With DFT-PBE, we obtain for Cs5GdS4 in P42/nmc a magnetic moment of 7.0 μB per formula unit.
Calculations on K3Sr2As3 in I4cm with r²SCAN+rVV10 yield a total magnetic moment of 0.00 μB per formula unit.
With hybrid DFT (HSE06), we obtain for AgCdGaTe3 in Cm a total magnetic moment of 0.00 μB per formula unit.
Calculations on AgCN in R3m with DFT (r2SCAN) yield a magnetic moment of 0.00 μB per formula unit.
With DFT (r2SCAN), we obtain for Ti2FeRh5B2 in P4/mbm a magnetic moment of 3.74 μB/formula unit.
Calculations on NbMo2Te5I in Pmmn with DFT (r2SCAN) yield a total spin moment of 0.00 μB per formula unit.
With DFT (r2SCAN), we obtain for EuMnSbH in P4/nmm a total magnetic moment of 0.00 μB/formula unit.
With r²SCAN+U, we obtain for ZnSnVF6 in P-31c a total magnetic moment per formula unit of 3.00 μB.
With DFT (r2SCAN), we obtain for rocksalt SrTe in Fm-3m a total magnetic moment per formula unit of 0.00 μB.
With DFT (r2SCAN), we obtain for TiFeNi2 in P63/mmc a magnetic moment per formula unit of 1.91 μB.
With DFT (r2SCAN), we obtain for Cs2CdPdF6 in I4/mmm a total magnetic moment of 0.00 μB/formula unit.
With r²SCAN+rVV10, we obtain for NpSnCl5 in P21/m a total magnetic moment per formula unit of 0.00 μB.